Formula & Symmetry & System & Functional & Remark & Result & measured \\
\hline
PbMg2N2 & P-3m1 & on the lattice of CaMg2N2 & CHGNet 0.3.0+D3(BJ) (machine-learned potential) & - & lowest Γ-point phonon frequency excluding acoustic modes (imaginary reported as negative) 109.4 1/cm & - \\
Mo1 Ta1 W2 & P4/mmm, tetragonal & - & DFT (PBEsol) & - & lowest Γ-point phonon frequency excluding acoustic modes (imaginary reported as negative) 149.8 1/cm; phonon resistivity ρ_ph perpendicular to c at T = 300 K 3.935 μΩ·cm; phonon-limited resistivity along the c axis at 300 K 4.009 μΩ·cm; dimensionless electron–phonon coupling λ_el-ph 0.180; mean free path of electrons at 300 K 26.77 nm & - \\
Li6 O17 Tc4 & P1, triclinic & NSP calculation & DFT (r2SCAN) & - & ρ 3.46 g/cm3; E_coh 4.85 eV atom⁻¹ & - \\
Al3 B1 O6 & P-1, triclinic & - & DFT (r2SCAN) & - & ρ 3.80 g/cm3; E_coh 6.41 eV atom⁻¹ & - \\
Hf1 O2 & P4/nmm, tetragonal & - & DFT (PBE) & - & ρ 11.06 g/cm3; decomposition energy ΔE_d (compound minus competing phases) 248 meV/atom; E_coh 7.44 eV atom⁻¹ & Hf1 O2 (phase not stated): density 10.2 g/cm³, cohesive energy 7.815 eV per atom (heats of formation) \\
As2 Ge2 Sn3 Te5 & Cm, monoclinic & - & rev-vdW-DF2 & - & volume 29.1 Å3/atom & - \\
Ba8 Co6 Nb2 O23 & P-3m1, trigonal & - & r²SCAN+U & the magnetic order is undecided & largest atomic magnetic moment 2.88 μB; μ_0M 0.22 T; energy gain of the FM state over the most stable alternative spin configuration 0.0 meV per magnetic atom & - \\
B6 Ta2 V1 & R-3m, rhombohedral & - & PET-OMAD-S (machine-learned potential) & - & shear sound speed (polycrystalline) 4.524 km s⁻¹; Debye temperature Θ_D from the average sound velocity 723.0 K & - \\
Co2PtCu & Pmmm & - & EAM (force field) & - & volume 11.9 Å3/atom & - \\
GaIn2P3 & P3m1 & - & PET-MAD-S 1.6 (machine-learned potential) & - & mean phonon thermal conductivity κ_ph at a temperature of 300 K 36.70 W/m·K; lattice thermal conductivity κ_⊥ (normal to c) at 300 K 37.98 W/m·K; c-axis lattice thermal conductivity at 300 K 34.14 W/m·K; direction-averaged lattice contribution to the thermal conductivity at 300 K with every element isotopically pure 37.22 W/m·K & - \\
MgCd2ZnS4 & P3m1 & - & DFT (PBEsol) & - & incompressibility 63 GPa & - \\
dolomite-type BaB2TiO6 & R-3 & Sb substituting for Ti, 1 in 4 & optB88-vdW & doubtful: it includes the strain energy of another functional's geometry & energy of substitution 7.89 eV & - \\
Fe6 Mn2 O11 & P2, monoclinic & - & r²SCAN+rVV10 & - & calculated minimum vertical gap between the valence and conduction bands 0.29 eV & - \\
Be & P63/mmc, hexagonal & -1.5% (10-10) biaxial strain & DFT (PBEsol) & - & c lattice constant 3.511 Å; ρ 1.963 g/cm3; ⟨d_NN⟩ 2.180 Å; shortest Be nearest-neighbour distance 2.180 Å; first-shell Be bond distance (max.) 2.250 Å; out-of-plane strain normal to (10-10) 0.332 % & unstrained Be (α, P63/mmc): density 1.85 g/cm³; unstrained Be (α, hcp (A3), P63/mmc): a = 2.29, c = 3.61 Å \\
K2 O3 Si1 & Cmcm, orthorhombic & - & DFT (r2SCAN) & - & ρ 2.59 g/cm3; decomposition energy ΔE_d (compound minus competing phases) 15 meV/atom; E_coh 5.00 eV atom⁻¹ & K2 O3 Si1 (phase not stated): density 2.27 g/cm³ \\
ordered Cd0.5Zn0.5Sc2O4 & F-43m, cubic & - & DFT (r2SCAN) & - & lattice parameter a 8.896 Å; ρ 4.582 g/cm3; ⟨d_NN⟩ 2.087 Å; shortest O nearest-neighbour distance 2.061 Å; first-shell O bond distance (max.) 2.167 Å & - \\
K1 Lu1 Se2 & R-3m, rhombohedral & - & hybrid DFT (HSE06) & - & magnetic moment 0.00 μB/atom & - \\
Bi1 Mg3 N1 & Pm-3m, cubic & - & r²SCAN+rVV10 & - & magnetic moment 0.00 μB/atom & - \\
Cl1 Ga1 Sr1 & P-3m1, trigonal & - & r²SCAN+rVV10 & - & magnetic moment 0.00 μB/atom & - \\
Cu1 Ru1 Ti2 & P4/mmm, tetragonal & - & DFT (PBEsol) & - & incompressibility 181 GPa & - \\
YScTa2O8 & P2 & +1.6% uniaxial strain along [010], other dimensions held & DFT (PBEsol) & - & calculated band gap 4.12 eV & - \\
C2 Hf1 Si1 & P-4m2, tetragonal & -1% axial strain in the [100] direction & DFT (PBEsol) & - & lowest Γ-point phonon frequency excluding acoustic modes (imaginary reported as negative) 207.5 1/cm & - \\
Cs1 In1 P2 & P-421m, tetragonal & - & r²SCAN+rVV10 & - & ρ 4.12 g/cm3; decomposition energy ΔE_d (compound minus competing phases) 21 meV/atom; E_coh 3.12 eV atom⁻¹ & - \\
Br6 Cu1 Mn1 Rb2 & Pbam, orthorhombic & - & r²SCAN+rVV10 & - & calculated band gap 0.00 eV & - \\